We ran r2SCAN meta-GGA on Li3AlMo2O6(AsO4)2 in P-1 and found that its elastic shear modulus is 48.4 GPa, its Young's modulus is 122 GPa, its ν is 0.26, its density is 4.16 g/cm³, its B is 79.8 GPa and its AU is 0.61.
We ran r2SCAN meta-GGA on Ag6HfF12 in R-3 and found that its elastic shear modulus is 9.8 GPa, its Young's modulus is 27.9 GPa, its ν is 0.42, its density is 6.03 g/cm³, its B is 59.6 GPa and its AU is 0.27.
We ran r2SCAN meta-GGA on HfZr3Sn2C2 in P3m1 and found that its elastic shear modulus is 88.3 GPa, its Young's modulus is 219 GPa, its ν is 0.24, its density is 8.28 g/cm³, its B is 139 GPa and its AU is 0.06.
When CaCu4Al2 in I4/mmm is calculated with r2SCAN meta-GGA, the elastic shear modulus is 50.5 GPa, the Young's modulus is 130 GPa, the ν is 0.29, the density is 5.55 g/cm³, the B is 102 GPa and the AU is 0.39.
We ran r2SCAN meta-GGA on Ti7S12 in P-1 and found that its elastic shear modulus is 45.0 GPa, its Young's modulus is 109 GPa, its ν is 0.21, its density is 3.39 g/cm³, its B is 61.2 GPa and its AU is 0.54.
We ran r²SCAN+rVV10 on AuBiSb in P2_13 and found that its elastic shear modulus is 25.4 GPa, its Young's modulus is 68.9 GPa, its ν is 0.36, its density is 11.1 g/cm³, its B is 80.8 GPa and its AU is 0.26.
We ran r2SCAN meta-GGA on Sc2Ir in Fd-3m and found that its elastic shear modulus is 28.4 GPa, its Young's modulus is 79.2 GPa, its ν is 0.39, its density is 8.11 g/cm³, its B is 123 GPa and its AU is 1.9.
When SrCaZn in P4/nmm is calculated with r2SCAN meta-GGA, the elastic shear modulus is 14.1 GPa, the Young's modulus is 35.0 GPa, the ν is 0.24, the density is 3.17 g/cm³, the B is 22.2 GPa and the AU is 0.18.
When Fe5Ni6Zn in Immm is calculated with r2SCAN meta-GGA, the elastic shear modulus is 77.7 GPa, the Young's modulus is 205 GPa, the ν is 0.32, the density is 8.54 g/cm³, the B is 187 GPa and the AU is 1.1.
When TmNiGe3 in Cmmm is calculated with r2SCAN meta-GGA, the elastic shear modulus is 63 GPa.
When Ti3CAs in Cmcm is calculated with r2SCAN meta-GGA, the elastic shear modulus is 112 GPa, the Young's modulus is 277 GPa, the ν is 0.23, the density is 5.59 g/cm³, the B is 171 GPa and the AU is 0.35.
When brannerite-type MgV2O6 in C2/m is calculated with r²SCAN+rVV10, the elastic shear modulus is 52 GPa and the Young's modulus is 132 GPa.
When SrMgV(PO4)2 in P-1 is calculated with r²SCAN+U, the elastic shear modulus is 41.9 GPa, the Young's modulus is 107 GPa, the ν is 0.28, the density is 3.74 g/cm³, the B is 73.9 GPa and the AU is 1.5.
We ran r²SCAN+rVV10 on CaMg5Sb4 in P-3m1 and found that its elastic shear modulus is 23.5 GPa, its Young's modulus is 60.3 GPa, its ν is 0.28, its density is 3.99 g/cm³, its B is 45.8 GPa and its AU is 0.31.
When Y2Pd3AgGa4 in P-4m2 is calculated with r2SCAN meta-GGA, the elastic shear modulus is 18.8 GPa, the Young's modulus is 53.4 GPa, the ν is 0.42, the density is 7.87 g/cm³, the B is 111 GPa and the AU is 7.3.
We ran r2SCAN meta-GGA on Mg2PtAu4 in I4/mmm and found that its elastic shear modulus is 45.7 GPa, its Young's modulus is 122 GPa, its ν is 0.34, its density is 13.5 g/cm³, its B is 124 GPa and its AU is 0.60.
When YSc2HfAs4 in P2/m is calculated with r2SCAN meta-GGA, the elastic shear modulus is 66.9 GPa, the Young's modulus is 164 GPa, the ν is 0.22, the density is 6.44 g/cm³, the B is 98.1 GPa and the AU is 0.46.
When TmCr2Si2 in I4/mmm is calculated with r2SCAN meta-GGA, the elastic shear modulus is 69.3 GPa, the Young's modulus is 170 GPa, the ν is 0.23, the density is 6.63 g/cm³, the B is 104 GPa and the AU is 0.56.
When LaYNi4In2 in Pmm2 is calculated with r2SCAN meta-GGA, the elastic shear modulus is 38.9 GPa, the Young's modulus is 102 GPa, the ν is 0.31, the density is 7.78 g/cm³, the B is 89.5 GPa and the AU is 1.7.
We ran r2SCAN meta-GGA on TlIn3S5 in C2/m and found that its elastic shear modulus is 17 GPa and its Young's modulus is 44 GPa.
When BaSrCuO3 in Imm2 is calculated with r2SCAN meta-GGA, the elastic shear modulus is 48.6 GPa, the Young's modulus is 125 GPa, the ν is 0.29, the density is 5.89 g/cm³, the B is 97.3 GPa and the AU is 0.15.
When BiAlS3 in P2_1/c is calculated with r²SCAN+rVV10, the elastic shear modulus is 19.5 GPa, the Young's modulus is 47.6 GPa, the ν is 0.22, the density is 4.67 g/cm³, the B is 26.1 GPa and the AU is 1.3.
We ran r2SCAN meta-GGA on BaSr2O3 in Fddd and found that its elastic shear modulus is 49 GPa and its Young's modulus is 124 GPa.
When InRuO4 in P2_1/c is calculated with r2SCAN meta-GGA, the elastic shear modulus is 82.5 GPa, the Young's modulus is 218 GPa, the ν is 0.32, the density is 6.61 g/cm³, the B is 195 GPa and the AU is 2.5.
When Ba3BeO4 in R-3c is calculated with r2SCAN meta-GGA, the elastic shear modulus is 32 GPa and the Young's modulus is 83 GPa.
We ran r2SCAN meta-GGA on Sc3RuC4 in C2/m and found that its elastic shear modulus is 123 GPa, its Young's modulus is 304 GPa, its ν is 0.24, its density is 5.11 g/cm³, its B is 187 GPa and its AU is 0.19.
We ran r2SCAN meta-GGA on Ta2Mo4C3N3 in Imm2 and found that its elastic shear modulus is 264 GPa and its Young's modulus is 638 GPa.
We ran r2SCAN meta-GGA on Ti5O in Immm and found that its elastic shear modulus is 52 GPa and its Young's modulus is 140 GPa.
When cubic Ca3AsN is calculated with r2SCAN meta-GGA, the elastic shear modulus is 57 GPa and the Young's modulus is 133 GPa.
When Ti5Si3C in P6_3/mcm is calculated with r2SCAN meta-GGA, the elastic shear modulus is 119 GPa, the Young's modulus is 286 GPa, the ν is 0.20, the density is 4.50 g/cm³, the B is 160 GPa and the AU is 0.08.
We ran r2SCAN meta-GGA on LaRhP in P2_13 and found that its elastic shear modulus is 26.2 GPa, its Young's modulus is 73.1 GPa, its ν is 0.40, its density is 7.24 g/cm³, its B is 117 GPa and its AU is 1.6.
We ran r²SCAN+rVV10 on LaAs2 in P2_1/c and found that its elastic shear modulus is 41.8 GPa, its Young's modulus is 104 GPa, its ν is 0.25, its density is 6.37 g/cm³, its B is 67.9 GPa and its AU is 0.27. As measured, LaAs2 (high-temperature LaAs2 type (above 750 C), C2/c) has a density of 6.389 g/cm³ (B2/b setting, gamma = 135.16 deg, X-ray diffraction).